DFT results

Calculations on Ba4Mg3Ge20 in Pm-3n with DFT-r2SCAN yield a magnetic moment per formula unit of 0.00 μB. Calculations on Ta3MoB2 in Amm2 with DFT-r2SCAN yield a magnetic moment of 0.00 μB/formula unit. With DFT-r2SCAN, we obtain for TiFeSi in Pnma a magnetic moment of 1.99 μB per formula unit. Calculations on GeAs2Se4 in R-3m with HSE06+D3 yield a net magnetic moment of 0.00 μB per formula unit. Calculations on BaNbF6 in P-1 with DFT-r2SCAN (remark: the magnetic order is undecided) yield a magnetic moment of 0.00 μB/formula unit. With r2SCAN+rVV10, we obtain for TlReCl4 in P-1 a total spin moment of 0.00 μB per formula unit. Calculations on CrNb12O10 in P4/mmm with DFT-r2SCAN yield a magnetic moment of 0.00 μB per formula unit. With DFT-r2SCAN, we obtain for V3O4 in I4/mmm (remark: doubtful; other calculations of this phase find no net moment) a net magnetic moment per f.u. of 2.33 Bohr magnetons. With optPBE-vdW, we obtain for Ti2VW in Fm-3m a net magnetic moment of 2.48 μB per formula unit. Calculations on TlDyI3Br in Pc with r2SCAN+rVV10 (remark: 4f moments left out) yield a magnetic moment per formula unit of 0.00 μB. With r2SCAN+rVV10, we obtain for silver(I,III) oxide in C2/m a net magnetic moment per f.u. of 0.00 Bohr magnetons. With revTPSS, we obtain for FeNi in Pm-3m a net moment of 3.52 μB/formula unit. With DFT-r2SCAN, we obtain for La2NiTe6 in Amm2 a total magnetic moment of 0.00 μB per formula unit. Calculations on MnAl2B2 in P4/mbm with DFT-r2SCAN (remark: another spin order may be lower) yield a magnetic moment per formula unit of 2.03 μB. Calculations on Y3Co7Au2 in R-3m with DFT-PBEsol (remark: another spin order may be lower) yield a total spin moment of 7.52 μB/formula unit. Calculations on Sc2SnSe5 in C2/c with r2SCAN+rVV10 yield a magnetic moment of 0.00 μB per formula unit. With DFT-r2SCAN, we obtain for Pt5GaSi in P4/mmm a magnetic moment of 0.00 μB per formula unit. With DFT-PBEsol, we obtain for LaFe2BiO6 in R32 (remark: another spin order may be lower) a net moment per formula unit of 6.04 μB. Calculations on Rb2HgO2 in I4/mmm with DFT-r2SCAN yield a net magnetic moment per f.u. of 0.00 Bohr magnetons. Calculations on CoMn2Ti2S8 in C2/m with DFT-r2SCAN yield a magnetic moment of 9.00 μB/formula unit. Calculations on Cu4MoO5 in P42nm with DFT-r2SCAN yield a net moment of 0.00 μB/formula unit. Calculations on hexagonal perovskite rubidium nickel chloride with PBEsol+U (remark: other calculations of this phase find no net moment) yield a total spin moment of 2.0 μB per formula unit. Calculations on D03 Fe3Ga with rMS-RPBEl yield a magnetic moment of 6.98 μB/formula unit. With DFT-r2SCAN, we obtain for Mg3Ir2H3 in P3m1 a net magnetic moment per f.u. of 0.00 Bohr magnetons.